{"formula": "ScRh/BP (110)", "xc": "r2SCAN", "interface energy [J/m²]": 1.21}
{"formula": "SrGe/Si (001)", "xc": "r2SCAN", "interface energy [J/m²]": 0.520}
{"formula": "TiCr₂/InAs (110)", "xc": "r2SCAN", "interface energy [J/m²]": 0.46}
{"formula": "NbRh/GaN (0001)", "xc": "r2SCAN", "interface energy [J/m²]": 0.52}
{"formula": "Sr₅Si₃/Si (110)", "xc": "r2SCAN", "interface energy [J/m²]": 0.580}
{"formula": "Pd2Ga on 6H-SiC(000-1)", "xc": "r2SCAN", "interface energy [J/m²]": 1.49}
{"formula": "Ta2C on AlN(000-1)", "xc": "r2SCAN", "interface energy [J/m²]": 1.83}
{"formula": "La₅Si₃/N-terminated diamond (001)", "xc": "r2SCAN", "interface energy [J/m²]": 1.67}
{"formula": "YRh₅/β-Ga₂O₃ (2̄01)", "xc": "r2SCAN", "interface energy [J/m²]": -0.21}
{"formula": "Sc₃Si₅/Si (001), with segregated Bi", "xc": "r2SCAN", "interface energy [J/m²]": 0.99}
{"formula": "Pt₂Sn₃/6H-SiC (0001)", "xc": "r2SCAN", "interface energy [J/m²]": 1.15}
{"formula": "Cr₃Ge/Ge (111)", "xc": "r2SCAN", "interface energy [J/m²]": 1.71}
{"formula": "Ta₂C/AlGaN₂ (101̄0)", "xc": "r2SCAN", "interface energy [J/m²]": 0.78}
{"formula": "Ti3Pt on Si(111)", "xc": "r2SCAN", "interface energy [J/m²]": 0.12}
{"formula": "V₃Si/InAlAs₂ (001)", "xc": "r2SCAN", "interface energy [J/m²]": 1.21}
{"formula": "Gd on BeTe(001)", "xc": "r2SCAN", "interface energy [J/m²]": -1.57}
{"formula": "Ba on Ge(110)", "xc": "r2SCAN", "interface energy [J/m²]": -1.33}
{"formula": "AuGa/CdSe (0001̄)", "xc": "r2SCAN", "interface energy [J/m²]": 0.38}
{"formula": "TaPt₃/AlGaN₂ (0001)", "xc": "r2SCAN", "interface energy [J/m²]": 1.88}
{"formula": "Ni2B on InAlAs2(110)", "xc": "r2SCAN", "interface energy [J/m²]": 1.14}
{"formula": "TiGe₂/InAlAs₂ (001)", "xc": "r2SCAN", "interface energy [J/m²]": 1.02}
{"formula": "Be/Ge (001)", "xc": "r2SCAN", "interface energy [J/m²]": 1.57}
{"formula": "TaPd2 on Si(110)", "xc": "r2SCAN", "interface energy [J/m²]": -0.05}
{"formula": "LaCu2 on Ge(110)", "xc": "r2SCAN", "interface energy [J/m²]": -1.10}
{"formula": "Sn on diamond(111)", "xc": "r2SCAN", "interface energy [J/m²]": 3.53}
{"formula": "V2Ga5 on ZnO(000-1)", "xc": "r2SCAN", "interface energy [J/m²]": 1.28}
{"formula": "Dy/GaP (110)", "xc": "r2SCAN", "interface energy [J/m²]": -2.97}
{"formula": "CoSi on β-Ga2O3(100)", "xc": "r2SCAN", "interface energy [J/m²]": 1.95}
{"formula": "ZrGa/c-BN (110)", "xc": "r2SCAN", "interface energy [J/m²]": 2.86}
{"formula": "Mo₃Si/Si (111), with segregated B", "xc": "r2SCAN", "interface energy [J/m²]": 1.36}
{"formula": "Ti₃Pt₅/diamond (110)", "xc": "r2SCAN", "interface energy [J/m²]": 3.96}
{"formula": "Cr/GaAs (110)", "xc": "r2SCAN", "interface energy [J/m²]": 1.73}